Simulation summary

Q: What does optB86b-vdW give for the V-Cr-Ni compound VCrNi8 (space group P4/m, #83) (+2.4% biaxial strain in the (001) plane)?
A: The volume is 11 Å^3/atom.